{"compound": "sodium titanium disulfide (NaTiS2)", "space_group": "P-3m1", "method": "HISS", "conventional cell volume (4 atoms) [Å³]": 71.06}